Simulation summary

Compound; Symmetry; Functional; Percent expansion of the a axis for 1% volume expansion; Percent c-axis strain at 1% volumetric strain
AsHfPd; P-62m; r2SCAN; 0.33; 0.35